Calculated properties

## trirutile VTa$_{2}$O$_{6}$, -1% biaxial strain in the (100) plane
DFT (PBEsol) results
remark: not the ground state
net spin moment: 0.31 Bohr magnetons per atom

## Péligot's salt (KCrO$_{3}$Cl)
r2SCAN meta-GGA results
electron effective mass: 12.00 m_e